Task: estimate the SevenNet-0 (machine-learned potential) result for hexagonal Mo$_{2}$AlN (P6$_{3}$/mmc) (remark: doubtful: it relaxed to a cell whose proportions differ from the given one's by over 8%).
Answer: cell volume V 102.5 Å³, number of formula units Z 2 and volume per atom 12.81 Å³

Task: estimate the DFT-r2SCAN result for orthorhombic LiAg$_{2}$Sb (Cmcm).
Answer: unit-cell volume (Z = 4) 333.0 Å³ and volume per atom 20.81 Å³

Q: What does DFT-r2SCAN give for MgTiPd2Sb2 (I-42d)?
A: The unit cell volume is 484.1 Å³ and the number of formula units Z is 4.

Q: What does DFT-PBE give for hexagonal ScTaN$_{2}$ (P6$_{3}$/mmc)?
A: The unit-cell volume (8 atoms) is 86.80 Å³ and the volume per atom is 10.85 Å³.